Simulation summary

Within r2SCAN+U, the zinc cobalt oxide Zn4CoO5 in #156 is found to have a cell volume V (Z = 2) of 236.8 Å³. Within r²SCAN, Na2CaSbH in #123 is found to have a conventional cell volume of 108.2 Å³ and a number of formula units Z of 1. Ni2AuPb in Fm-3m was studied in BLYP, where its conventional cell volume (Z = 4) equals 274.0 Å³. Within r2SCAN+rVV10, KNa3InGa3BiSb15 in #6 is found to have a volume of the unit cell of 753.8 Å³ and a number of formula units Z of 1. gallium antimonide was studied in GGA-PBEsol, where its cell volume V (Z = 4) equals 228.4 Å³. the vanadium zinc nitride V3Zn2N in #213 was studied in r²SCAN, where its cell volume V equals 277.2 Å³ and its number of formula units Z equals 4. the cerium tungsten oxide Ce6WO12 in #148 was studied in r²SCAN, where its volume of the unit cell (hexagonal axes) equals 866.4 Å³ and its number of formula units Z equals 3. Ca2Bi2TeSe3Br2 in Cm was studied in GGA-PBEsol, where its volume of the unit cell (20 atoms) equals 619.7 Å³. Within PET-MAD-S 1.6 (machine-learned potential), Pb4SnSeTe3S in #44 is found to have a cell volume (20 atoms) of 640.1 Å³. the hafnium zirconium vanadium nitride HfZr2VN4 in #187 was studied in HSE06, where its unit cell volume equals 87.43 Å³ and its number of atoms in the cell equals 8. KCaCO3F in #187 was studied in GGA-PBE, where its volume of the conventional unit cell equals 104.2 Å³ and its number of atoms in the cell equals 7. germanium selenide in #160 was studied in rev-vdW-DF2, where its conventional cell volume (hexagonal axes) equals 143.7 Å³ and its number of formula units Z equals 3. Within GGA-PBEsol, GeHf2N4 in #11 is found to have a unit-cell volume of 203.7 Å³ and a number of atoms in the cell of 14. Within vdW-DF-C09, intermetallic MgAg2Cd in #225 is found to have a volume of the conventional unit cell (16 atoms) of 288.5 Å³. L21 LaCu2In was studied in GGA-PBEsol, where its cell volume V equals 311.0 Å³ and its number of formula units Z equals 4. Within r²SCAN, intermetallic NaPd3Hg5 in #39 is found to have a unit cell volume (Z = 4) of 775.4 Å³.